{"compound": "NiIrPt6", "space_group": "I4/mmm, tetragonal", "method": "DFT (r2SCAN)", "Drude plasma energy ħΩ_p [eV]": 5.37, "√⟨v_F²⟩ [×10⁵ m/s]": 3.79, "ρ·λ [×10⁻¹⁶ Ω m²]": 7.39, "minimum plasma energy ħω_p [eV]": 4.58, "largest intraband plasma frequency [eV]": 5.72, "figure of merit ρλ along the optimal transport axis [×10⁻¹⁶ Ω m²]": 6.59}
{"compound": "Ra2Ag3CuSn2S8", "space_group": "P1, triclinic", "method": "r2SCAN+rVV10", "hull distance [meV atom⁻¹]": 13, "cohesive energy Ec [eV atom⁻¹]": 3.94, "crystal density [g/cc]": 5.45, "spin-orbit-corrected formation energy per atom [eV atom⁻¹]": -0.904}